Simulation summary

At the r²SCAN level, neodymium iodate (space group P2_1/c, monoclinic) shows a cell volume per atom of 15.5 Å³/atom.
At the r²SCAN level, half-Heusler HfRhBi shows a cell volume per atom of 21.6 Å³/atom.
At the PBEsol level, CsRhS2 (space group R-3m, rhombohedral) shows a cell volume per atom of 21.6 Å³/atom.
According to r²SCAN, TiNiP (space group Pnma) has a cell volume per atom of 12.3 Å³/atom.
At the r²SCAN level, CaPtGa2O5 (space group P2_1/m, monoclinic) shows a cell volume per atom of 11.3 Å³/atom.
According to PET-OMat-S+D3(BJ) (machine-learned potential), Bi4Sb2Se4S2Te3 (space group P-1, triclinic) has a cell volume per atom of 28.8 Å³/atom.
According to HSE06, Lu4SbSe3 (space group I4/mmm, tetragonal) has a cell volume per atom of 23.8 Å³/atom.
According to r2SCAN+rVV10, Sn3S5Se (space group R3, rhombohedral) has a cell volume per atom of 23.6 Å³/atom.
According to r2SCAN+rVV10, AcPaS4 (space group P4/mmm, tetragonal) has a cell volume per atom of 24.9 Å³/atom.
According to r²SCAN, ThFe2Ge2 (space group I4/mmm, tetragonal) has a cell volume per atom of 17.6 Å³/atom.
At the optB86b-vdW level, Ta2Cu (space group I4/mcm, tetragonal) shows a cell volume per atom of 15.9 Å³/atom.
According to r²SCAN, ScMoMn (space group Imma) has a cell volume per atom of 16.9 Å³/atom.